Computed values

D03 FeCo3 | DFT (r2SCAN) | average vacancy-set energy 1.56 eV
BaLaAuZnSi2 (space group P3m1) | DFT (r2SCAN) | average vacancy-set energy 1.64 eV
Ge6 La1 Os4 (space group I-42m) | DFT (r2SCAN) | average vacancy-set energy 1.87 eV
Cu1 In3 Nd2 (space group P3m1) | DFT (r2SCAN) | average vacancy-set energy 1.51 eV